r2SCAN+rVV10 with HSE06 band edges run on Ni (111)–1L-HfS2 interface (remark: this method failed a lab check: a barrier's change between two contacts, against spectra) finished: electron Schottky barrier = 0.335 eV, hole Schottky barrier = 1.72 eV
DFT-r2SCAN run on In2CrTeO8 [Cmmm] finished: rms atomic displacement of indium per Cartesian direction at 298 K = 0.063 Å, rms atomic displacement of chromium per Cartesian direction at 298 K = 0.060 Å, rms atomic displacement of tellurium per Cartesian direction at 298 K = 0.052 Å, rms atomic displacement of oxygen per Cartesian direction at 298 K = 0.078 Å
DFT-r2SCAN run on CuAu14Zn [Amm2] finished: Cu 3d projected DOS at the Fermi level (states/eV per Cu atom) = 0.082, Au 5d projected DOS at the Fermi level (states/eV per Au atom) = 0.079, Zn 3d projected DOS at the Fermi level (states/eV per Zn atom) = 0.004
DFT-r2SCAN run on alpha-quartz-type GaAsO4 [P3121], at 300 K finished: phonon frequency at which cumulative κ_lat reaches 50% of the total = 46 1/cm, phonon frequency at which cumulative κ_lat reaches 90% of the total = 120 1/cm
DFT-r2SCAN run on vanadyl arsenate [Cc] finished: principal component of the electric field gradient at the vanadium site = 1.58 ×10²¹ V/m², EFG asymmetry parameter η at the V site = 0.92, size of the V NMR quadrupolar coupling CQ = 1.99 MHz, highest V NQR frequency = 0.388 MHz, principal component of the electric field gradient at the arsenic site = -3.35 ×10²¹ V/m², EFG asymmetry parameter η at the As site = 0.79
r2SCAN+rVV10 run on Y6Sb2TeSe3 [C2/m] finished: total DOS at the Fermi energy calculated with SOC = 0.35 per eV per atom
DFT-r2SCAN run on BaPt4Ge [C2/m] finished: principal component of the electric field gradient at the barium site = -6.95 ×10²¹ V/m², EFG asymmetry parameter η at the Ba site = 0.57, size of the Ba NMR quadrupolar coupling CQ = 39.7 MHz, highest Ba NQR frequency = 20.9 MHz, principal component of the electric field gradient at the germanium site = -8.04 ×10²¹ V/m², EFG asymmetry parameter η at the Ge site = 0.87
r2SCAN+rVV10 run on In(101) on Nb-ended NbB2(0001) (aluminium diboride structure) finished: ideal work of separation (W_sep) = 3.31 J m⁻², work of adhesion Wad (at most 2γ_metal) = 1.03 J m⁻², wetting angle = 0 °, metal–substrate distance = 2.39 Å